Calculated properties

[DFT (PBEsol)] C15 lanthanum dialuminide: calculated density = 4.895 g/cc, average nearest-neighbor distance = 3.013 Å, unit-cell parameter a = 8.059 Å, mean distance d_avg of the 16 nearest atoms from the La site = 3.378 Å [measured: density 4.74 g/cm³ (X-ray density), a = 8.125 Å (C15)]
[DFT (r2SCAN)] LaAgSn2 (space group No. 123): calculated density = 7.76 g/cc, decomposition energy ΔE_d (compound minus competing phases) = 111 meV atom⁻¹, E_coh per atom = 3.80 eV per atom, total DOS at the Fermi energy = 0.41 per eV per atom